First-principles data

* Sr6BiFe(BO3)6 (R-3): r2SCAN + SOC spin magnetisation 0.15 T
* Bi$_7$Ru$_3$O$_{18}$ (Cm, no. 8): r2SCAN meta-GGA energy above the hull (EAH) 0.0 meV atom⁻¹, cohesive energy 4.31 eV/atom, crystallographic density D$_x$ 8.76 g/cm3, formation energy with SOC -1.123 eV/atom
* C$_{14}$H$_{14}$ClNO$_4$ (P$\bar{1}$, no. 2): r2SCAN+rVV10 energy offset between the first and second valence bands 0.09 eV
* Hf$_2$MoNi (Fm$\bar{3}$m, no. 225): r2SCAN meta-GGA wavelength of the reflectance dip 400 nm, dip reflectivity R$_{dip}$ 42 %
* ScMg$_{14}$Zn (P4/mmm, no. 123): r2SCAN meta-GGA resistivity × MFP, worst axis 20.9 ×10⁻¹⁶ Ω m²
* YNi5 (P6/mmm): r2SCAN meta-GGA G-modulus 78.5 GPa, Young modulus 203 GPa, Poisson coefficient 0.29, crystallographic density D$_x$ 7.99 g/cm3, bulk modulus 164 GPa, A^U 0.11; vs expt.: density = 7.76 g/cm³ (CaCu5 type, X-ray density from lattice constants)
* YAl$_7$N$_8$ (Cm, no. 8), Mg-for-Al substitution, 2a position with (x, y, z) = (0.1, 0, 0.67): r2SCAN with HSE06 band edges (remark: further charges may be stable) 300 K emission peak width (FWHM) for capture of a CBM electron by the 0 charge state 0.52 eV
* La3SbO3 (C2/m), at 300 K: r2SCAN meta-GGA v$_{median}$ of heat carriers along the axis of largest κ 1.7 km s⁻¹, median heat-carrier lifetime in the most thermally conductive direction 9.1 ps
* Nb₄C₂SeSTe₂ (Cm), +1% biaxial strain in the (100) plane: r2SCAN+D3(BJ) (remark: without LO-TO splitting) maximum zone-center phonon frequency (no LO-TO splitting) 579 cm⁻¹
* Sc$_4$PdNi$_2$Cu (R$\bar{3}$m, no. 166), shear strain of +4.5% between the [0001] and [1$\bar{1}$00] directions: HSE06 hybrid DFT DOS near E$_F$ (about ±0.2 eV) 0.485 states/eV per atom, total energy per atom referenced to zero strain 5.217 meV atom⁻¹, shear component of the stress tensor 2.207 GPa
* Ba$_6$RhAg$_2$As (P2$_1$/c, no. 14): r2SCAN meta-GGA energy above the hull (EAH) 95 meV atom⁻¹, cohesive energy 3.06 eV/atom, crystallographic density D$_x$ 4.86 g/cm3
* rock-salt SnSe (Fm-3m): r2SCAN + SOC (remark: The undoped crystal's own electrons and holes change the coefficient by 10 μV/K or more up to 10¹⁸ per cm³ at 300 K, up to 10¹⁹ at 600 K and up to 10²⁰ at 900 K, and the second set's often at heavier doping and lower temperature too. Those values, of which some even have their sign reversed, hang on the gap, and on giving electrons and holes the same relaxation time. r2SCAN usually makes a gap too narrow. HSE06 gives these bands a gap of 0.20 eV) 300 K thermoelectric power (TEP) without doping -72 uV/K, 600 K thermoelectric power (TEP) without doping -34 uV/K, 900 K thermoelectric power (TEP) without doping -8 uV/K
* BaPt(PO$_4$)$_2$ (C2/m, no. 12): r2SCAN shifted to the HSE06 gap refractive index n at 22° from [100] (λ = 589 nm) 1.85, refractive index at 589 nm for light polarized along b 1.89, 589 nm refractive index for polarization 17° off the c-axis 1.93
* CrTiN$_2$ (R$\bar{3}$m, no. 166): r2SCAN meta-GGA avg. Im ε$_{inter}$ for λ from 800 to 2500 nm 13
* HfPt$_2$Cu (Pmmn, no. 59): r2SCAN meta-GGA colour parameter L* 78, a* value 1, b* (CIELAB color) 2, colour coordinate C* (CIELAB) 2
* Tl3Cd2SbO6 (C2/m): r2SCAN meta-GGA d$_{NN}$(Sb–O) 2.01 Å, d$_{NN}$(Cd–O) 2.28 Å, d$_{NN}$(Tl–O) 2.72 Å
* CmPd$_3$ (Pm$\bar{3}$m, no. 221), (111) face, 4.7 Å thick layer: GGA-PBEsol (remark: not the ground state) surface energy γ 1.44 J m-2
* half-Heusler LaPtBi: GGA-PBEsol G-modulus 37 GPa, Young modulus 97 GPa
* WMoTaC$_3$ (P$\bar{6}$, no. 174), fixed WMoCrC$_3$ cell: vdW-DF3-opt2 DOS near E$_F$ (about ±0.2 eV) 0.332 states/eV per atom
* Sc2O2Te (P-3m1): r2SCAN meta-GGA volume per atom 15.9 Å^3/atom
* Ca$_2$PtGaO$_6$ (R$\bar{3}$, no. 148), at 12 gigapascals: HSE06 hybrid DFT min. optical phonon freq. at Γ (imag. as negative) 74.64 cm⁻¹
* CsRbTeSe$_3$ (C2/m, no. 12): r2SCAN+rVV10 energy above the hull (EAH) 51 meV atom⁻¹, cohesive energy 2.86 eV/atom, crystallographic density D$_x$ 3.97 g/cm3, formation energy with SOC -0.817 eV/atom
* Mn$_5$Ge (Amm2, no. 38): r2SCAN meta-GGA G-modulus 44 GPa, Young modulus 111 GPa
* P-3m1 ZrSe2(0001) on Fm-3m LiF(100): r2SCAN+rVV10 with HSE06 band edges VBM of ZrSe$_2$ relative to LiF 3.48 eV, CBM of ZrSe$_2$ relative to LiF -7.52 eV